DFT results

Crystal, Symmetry, Theory, Result
Ca3Ag8Au, R3m, DFT (r2SCAN), mean Ca Bader volume 14.7 Å³; mean Ag Bader volume 22.3 Å³; mean Au Bader volume 27.9 Å³
Mg2CuAuAs2, Pm, DFT (r2SCAN), mean Mg Bader volume 6.1 Å³; mean Cu Bader volume 17.3 Å³; mean Au Bader volume 27.4 Å³; mean As Bader volume 27.1 Å³
Ni7Pt5, P2, DFT (r2SCAN), mean Pt Bader volume 16.3 Å³
TiNb14Al, P4/mmm, DFT (r2SCAN), mean Ti Bader volume 11.9 Å³; mean Nb Bader volume 18.3 Å³; mean Al Bader volume 17.0 Å³